{"formula": "V-In compound V3In", "sg": "Pm-3n", "xc": "HSE12s", "remark": "doubtful", "cell volume [Å³]": 140.9, "number of atoms in the cell": 8}
{"formula": "Hf2 O8 Si1 Zr1", "sg": "P-42m", "xc": "HSE06", "cell volume (12 atoms) [Å³]": 124.0}
{"formula": "Ca1 Co1 Cr1 Se6 W1", "sg": "P1", "xc": "r²SCAN", "cell volume (Z = 8) [Å³]": 1766}
{"formula": "L10 TiGa", "sg": "P4/mmm", "xc": "r2SCAN+rVV10", "cell volume [Å³]": 30.62, "number of atoms in the cell": 2, "volume per atom [Å³]": 15.31}
{"formula": "cadmoselite (CdSe)", "xc": "CHGNet 0.3.0 (machine-learned potential)", "cell volume (4 atoms) [Å³]": 119.8}
{"formula": "Ca1 O6 Te1 Zn2", "sg": "R3", "xc": "r²SCAN", "cell volume (hexagonal axes, 30 atoms) [Å³]": 354.3}
{"formula": "barium ruthenium oxide Ba7Ru8O24", "sg": "Pm-3m", "xc": "r²SCAN", "cell volume [Å³]": 509.0, "number of atoms in the cell": 39}
{"formula": "Li-Mg-Ag-Sn compound LiMgAgSn", "sg": "F-43m", "xc": "r²SCAN", "cell volume [Å³]": 298.7, "number of atoms in the cell": 16, "volume per atom [Å³]": 18.67}
{"formula": "B1 C1 Mo2", "sg": "Cmcm", "xc": "AM05", "cell volume (16 atoms) [Å³]": 161.9}
{"formula": "Pt-Cd-Ag-Zn compound PtCdAgZn", "sg": "P4mm", "xc": "PET-MAD-S 1.6 (machine-learned potential)", "cell volume [Å³]": 67.01, "number of formula units Z": 1}
{"formula": "magnesium aluminum gallium selenide Mg3AlGaSe6", "sg": "R3m", "xc": "r²SCAN", "cell volume (hexagonal axes) [Å³]": 808.5, "number of formula units Z": 3, "volume per atom [Å³]": 24.50}
{"formula": "Ir7Pd2", "sg": "P-31m", "xc": "PET-OMat-S (machine-learned potential)", "cell volume [Å³]": 131.9, "number of formula units Z": 1, "volume per atom [Å³]": 14.65}
{"formula": "SrOCl", "sg": "C2/m", "xc": "MACE-MPA-0+D3(BJ) (machine-learned potential)", "cell volume [Å³]": 245.8, "number of formula units Z": 4}
{"formula": "ruthenium platinum nickel germanide RuPt4NiGe4", "sg": "Amm2", "xc": "r²SCAN", "cell volume [Å³]": 308.7, "number of formula units Z": 2}
{"formula": "La-Ni-Ag compound La2Ni2Ag", "sg": "P4/mbm", "xc": "r²SCAN", "cell volume (Z = 2) [Å³]": 216.9}
{"formula": "Cd2 Ge1 P4 Sn1", "sg": "I-4", "xc": "r²SCAN", "cell volume [Å³]": 383.5, "number of atoms in the cell": 16, "volume per atom [Å³]": 23.97}
{"formula": "A15 Fe", "xc": "r²SCAN", "cell volume (8 atoms) [Å³]": 95.94, "volume per atom [Å³]": 11.99}
{"formula": "Ba3 Hf2 S7 Se1 Sr1", "sg": "P1", "xc": "MACE-MPA-0 (machine-learned potential)", "cell volume [Å³]": 439.1, "number of formula units Z": 1}
{"formula": "K-Rb-Mg-Bi compound KRbMg2Bi2", "sg": "P4mm", "xc": "SCAN", "cell volume [Å³]": 208.9, "number of formula units Z": 1}
{"formula": "nickel chromium selenide Ni4CrSe8", "sg": "F-43m", "xc": "PET-OMat-S (machine-learned potential)", "remark": "not the ground state", "cell volume (Z = 4) [Å³]": 1023}
{"formula": "Ag-In compound Ag5In2", "sg": "Cccm", "xc": "r2SCAN+rVV10", "cell volume [Å³]": 526.4, "number of formula units Z": 4}
{"formula": "As2 Ga1 In4 P3", "sg": "Cm", "xc": "PBEsol", "cell volume (20 atoms) [Å³]": 509.8}
{"formula": "Cd3S2Se", "sg": "R3m", "xc": "N12", "cell volume (hexagonal axes, Z = 3) [Å³]": 468.4}
{"formula": "lead cadmium selenide PbCdSe2", "sg": "Pmmn", "xc": "LDA", "cell volume [Å³]": 216.5, "number of atoms in the cell": 8}
{"formula": "Pd-Ag compound PdAg2", "sg": "Pnma", "xc": "PBEsol", "cell volume (12 atoms) [Å³]": 192.9}
{"formula": "thallium nickel chloride TlNiCl3", "sg": "P63/mmc", "xc": "r2SCAN+rVV10", "cell volume (10 atoms) [Å³]": 229.9, "volume per atom [Å³]": 22.99}
{"formula": "indium aluminum tin arsenide InAlSn4As2", "sg": "P-6m2", "xc": "SevenNet-0 (machine-learned potential)", "cell volume (8 atoms) [Å³]": 212.8}
{"formula": "hafnium zirconium nitride Hf4ZrN4", "sg": "I4/m", "xc": "HISS", "cell volume (Z = 2) [Å³]": 231.2}
{"formula": "alpha-PbO", "sg": "P4/nmm", "xc": "PET-MAD-S 1.6+D3(BJ) (machine-learned potential)", "cell volume [Å³]": 82.99, "number of atoms in the cell": 4}
{"formula": "yttrium gold telluride YAuTe2", "sg": "R-3m", "xc": "rev-vdW-DF2", "cell volume (hexagonal axes) [Å³]": 438.7, "number of formula units Z": 3, "volume per atom [Å³]": 36.55}
{"formula": "NaCl-type RbH", "xc": "LDA", "cell volume (8 atoms) [Å³]": 196.0, "volume per atom [Å³]": 24.50}
{"formula": "As1 Cd2 P2 Sb1 Sn2", "sg": "C2", "xc": "r²SCAN", "cell volume [Å³]": 453.8, "number of atoms in the cell": 16, "volume per atom [Å³]": 28.36}